DFT results

formula; symmetry; case; functional; remark; result
Cd₃CeAs₃; Cmcm; -; HSE06 hybrid DFT; -; calculated smallest direct band-gap energy Eg,dir 1.14 eV
Zn₃Hg₂Se₂Te₃; R3m; -; MGGAC; -; conduction-band effective mass 0.11 mₑ
OsCs₅O₆; C2/m; Os-189 Mossbauer data; r2SCAN meta-GGA; -; isomer shift δ at the Os site referred to the iridium-189 source -1.61 mm/s
junction between SrGeO₃ and AgTaO₃, (001) orientation, at the in-plane lattice constant of SrTiO₃; -; -; a dielectric-dependent hybrid + spin-orbit coupling; -; "valence band step from AgTaO₃ to SrGeO₃ -0.414 eV; calculated band gap Eg of SrGeO₃ 2.21 eV; calculated band gap Eg of AgTaO₃ 3.28 eV"
potassium orthostannate; P1̄; Cl substitutional on O (Cl_O), site 2i at 0.13 0.66 0.58; r2SCAN with HSE06 band edges; -; PL band width W(300 K) for hole capture by the 0 state 0.75 eV
4H-silicon carbide; -; C–vacancy complex (C_Si–V_Si); HSE06 hybrid DFT; "C_Si–v_Si can rearrange into a lower defect; v_Si can rearrange into a lower defect"; "binding energy (EF = Ev + Eg/2, positive = bound) 0.29 eV; binding energy (neutral pair from neutral constituents, positive = bound) 0.41 eV"
Y4SnBiN; Cmcm; -; r2SCAN+rVV10; -; cell volume per atom 25.0 Å³/atom
NaLi2MoF6; R-3; -; r2SCAN meta-GGA; -; heat of formation -2.91 eV/atom
CdAlBiTe; R3m; -; r2SCAN+rVV10; -; "electron DOS mass mde 0.037 mₑ; conduction-band effective DOS at room temperature 1.8e+17 cm⁻³; splitting between the lowest and second-lowest conduction bands 1.04 eV; hole eff. mass 0.35 mₑ; m*_DOS,h 0.88 mₑ; effective valence band density of states (300 K) 2.1e+19 cm⁻³"
Al₂BiSe₄; P4/nnc; S substitutional on Se (S_Se), in the growth that favours it most; r2SCAN+rVV10 with HSE06 band edges; -; defect formation enthalpy with the Fermi energy at midgap 0.07 eV
C₂N₂Te₂; P2₁2₁2₁; at 1 GPa; HSE06+D3; -; cell volume per atom 22.8 Å³/atom
ScCuNaTe₃; P2₁/m; -; r2SCAN+rVV10; -; "unscreened plasma frequency 2.59 eV; vF,rms 4.64 ×10⁵ m/s; resistivity–mean free path product (ρλ) 37.1 ×10⁻¹⁶ Ω m²; lowest plasma frequency ωp 0.44 eV; ħω_p (max) 3.45 eV; ρλ along the most favorable axis 21.0 ×10⁻¹⁶ Ω m²"
MnY₂Na₃Se₆; C2/m; -; r2SCAN meta-GGA; -; "nearest-neighbour Mn–Se distance 2.57 angstrom; nearest-neighbour Y–Se distance 2.83 angstrom; nearest-neighbour Na–Se distance 2.94 angstrom"
CaB₁₂Cl₁₂; C2/c; -; r2SCAN+rVV10; -; "principal component of the electric field gradient at the calcium site 2.87 ×10²¹ V/m²; electric field gradient asymmetry η at the calcium nucleus 0.13; absolute value of eQV_zz/h at the calcium nucleus 2.83 MHz; Ca NQR frequency ν_NQR (highest line) 0.606 MHz"
CaScPd2Al4; Amm2; -; r2SCAN meta-GGA; -; "Ca 3d PDOS at EF (states/eV/Ca atom) 0.41; Sc 3d PDOS at EF (states/eV/Sc atom) 1.03; Pd 4d PDOS at EF (states/eV/Pd atom) 0.14; Al 3p PDOS at EF (states/eV/Al atom) 0.43"
triuranium disilicide; P4/mbm; -; r2SCAN meta-GGA; -; resistivity × MFP, worst axis 35.9 ×10⁻¹⁶ Ω m²
BaFe2(PO4)2; P1; Ba 3d core level, reference: barium, in space group 229; r2SCAN meta-GGA; -; "VBM-referenced binding energy (BE) 781.14 eV; binding energy shift ΔEB 0.64 eV; core-level shift in the initial-state approximation -1.68 eV; BE shift due to core-hole screening 2.32 eV"
Ba2SnIrO6; Fm-3m; -; r2SCAN, with independent particles; -; "imaginary part of the film's refractive index at 248 nm 0.55; thin-film refractive index (n) at λ = 248 nm 2.52"
PtV₂Mn₃C₂; Cm; -; DFT (PBEsol); doubtful: the cell and its end members may not have kept one structure; excess enthalpy over a mechanical mixture of Immm V₅PtC₂ and Immm Mn₅PtC₂ -47.14 meV/atom
Al₄YCd; Immm; -; DFT (PBEsol); -; lowest zone-centre optic mode frequency (negative when imaginary) 36.78 cm⁻¹
antiperovskite AlY₃C; -; -; r2SCAN meta-GGA; -; "mean Bader effective charge QB of Y 1.58 e; mean Bader effective charge QB of Al -2.35 e; mean Bader effective charge QB of C -2.39 e"
titanium monosulfide; P6̄m2; -; r2SCAN meta-GGA; -; "principal component of the electric field gradient at the titanium site 0.42 ×10²¹ V/m²; electric field gradient asymmetry η at the titanium nucleus 0.00; absolute value of eQV_zz/h at the titanium nucleus 2.54 MHz; Ti NQR frequency ν_NQR (highest line) 0.543 MHz; principal component of the electric field gradient at the sulfur site 0.67 ×10²¹ V/m²; electric field gradient asymmetry η at the sulfur nucleus 0.00"
Ca2Bi2Se5; P-3m1; Bi on Se's site, site 2d at 1/3 2/3 0.41, in the growth that favours it most; r2SCAN+rVV10 with HSE06 band edges; further charges may be stable; defect formation enthalpy with the Fermi energy at midgap 0.66 eV
Au₈Ni₄Y; I4/mmm; -; r2SCAN meta-GGA; -; DOS at EF with SOC 0.55 per eV per atom